Simulation summary

Mg₅PbGe₆O₁₈ (space group C2/c) (two solute atoms far from each other) was studied in HSE, where its shortest Pb···Pb pair distance d_min equals 5.809 Å.